Calculated properties

r2SCAN run on sodium iron arsenide (NaFeAs) [P4/nmm, No. 129] finished: phonon entropy at 50 K = 8.1 J/(mol K), phonon entropy at 100 K = 30.9 J/(mol K), phonon entropy at 200 K = 70.8 J/(mol K), phonon entropy at 298 K = 98.1 J/(mol K), phonon entropy at 600 K = 148.8 J/(mol K), phonon entropy at 1000 K = 186.6 J/(mol K)
r2SCAN run on Sr₂VO₄Cl [Pbcm, No. 57] finished: phonon entropy at 50 K = 18.4 J/(mol K), phonon entropy at 100 K = 62.4 J/(mol K), phonon entropy at 200 K = 141.6 J/(mol K), phonon entropy at 298 K = 201.6 J/(mol K), phonon entropy at 600 K = 323.2 J/(mol K), phonon entropy at 1000 K = 420.8 J/(mol K)
r2SCAN run on YGaIrO6 [P-31c] finished: phonon entropy at 50 K = 10.8 J/(mol K), phonon entropy at 100 K = 41.4 J/(mol K), phonon entropy at 200 K = 109.8 J/(mol K), phonon entropy at 298 K = 170.1 J/(mol K), phonon entropy at 600 K = 304.2 J/(mol K), phonon entropy at 1000 K = 413.1 J/(mol K)
r2SCAN run on cubic perovskite CsHgF₃ finished: phonon entropy at 50 K = 38.5 J/(mol K), phonon entropy at 100 K = 92.0 J/(mol K), phonon entropy at 200 K = 163.5 J/(mol K), phonon entropy at 298 K = 209.5 J/(mol K), phonon entropy at 600 K = 294.0 J/(mol K), phonon entropy at 1000 K = 357.5 J/(mol K)
r2SCAN run on L12 ZrIr3 [Pm-3m] finished: phonon entropy at 50 K = 10.8 J/(mol K), phonon entropy at 100 K = 45.2 J/(mol K), phonon entropy at 200 K = 101.2 J/(mol K), phonon entropy at 298 K = 138.4 J/(mol K), phonon entropy at 600 K = 206.4 J/(mol K), phonon entropy at 1000 K = 256.8 J/(mol K)
r²SCAN+U run on CuCrO2 [R-3m] finished: phonon entropy at 50 K = 5.6 J/(mol K), phonon entropy at 100 K = 19.6 J/(mol K), phonon entropy at 200 K = 48.8 J/(mol K), phonon entropy at 298 K = 75.2 J/(mol K), phonon entropy at 600 K = 134.0 J/(mol K), phonon entropy at 1000 K = 182.4 J/(mol K)
r2SCAN run on KYBeF₆ [P2₁/m, No. 11] finished: phonon entropy at 50 K = 18.0 J/(mol K), phonon entropy at 100 K = 62.1 J/(mol K), phonon entropy at 200 K = 147.6 J/(mol K), phonon entropy at 298 K = 215.1 J/(mol K), phonon entropy at 600 K = 352.8 J/(mol K), phonon entropy at 1000 K = 463.5 J/(mol K)
r²SCAN+rVV10 run on Ba₂MgSbAs [Cmc2₁, No. 36] finished: phonon entropy at 50 K = 37.0 J/(mol K), phonon entropy at 100 K = 92.5 J/(mol K), phonon entropy at 200 K = 167.5 J/(mol K), phonon entropy at 298 K = 214.5 J/(mol K), phonon entropy at 600 K = 300.5 J/(mol K), phonon entropy at 1000 K = 363.5 J/(mol K)
r²SCAN+rVV10 run on Na₈As₂Se [C2/m, No. 12] finished: phonon entropy at 50 K = 57 J/(mol K), phonon entropy at 100 K = 162 J/(mol K), phonon entropy at 200 K = 319 J/(mol K), phonon entropy at 298 K = 422 J/(mol K), phonon entropy at 600 K = 609 J/(mol K), phonon entropy at 1000 K = 749 J/(mol K)
r²SCAN+rVV10 run on CsSb₂S₄ [P1̄, No. 2] finished: phonon entropy at 50 K = 47.6 J/(mol K), phonon entropy at 100 K = 111.3 J/(mol K), phonon entropy at 200 K = 204.4 J/(mol K), phonon entropy at 298 K = 267.4 J/(mol K), phonon entropy at 600 K = 385.0 J/(mol K), phonon entropy at 1000 K = 473.2 J/(mol K)
r²SCAN+rVV10 run on SbTeI [C2/m] finished: phonon entropy at 50 K = 34.5 J/(mol K), phonon entropy at 100 K = 73.2 J/(mol K), phonon entropy at 200 K = 120.6 J/(mol K), phonon entropy at 298 K = 149.7 J/(mol K), phonon entropy at 600 K = 201.6 J/(mol K), phonon entropy at 1000 K = 239.7 J/(mol K)
r2SCAN run on Gd2GeO5 [P21/c] finished: phonon entropy at 50 K = 13.6 J/(mol K), phonon entropy at 100 K = 48.0 J/(mol K), phonon entropy at 200 K = 118.4 J/(mol K), phonon entropy at 298 K = 175.2 J/(mol K), phonon entropy at 600 K = 296.0 J/(mol K), phonon entropy at 1000 K = 393.6 J/(mol K)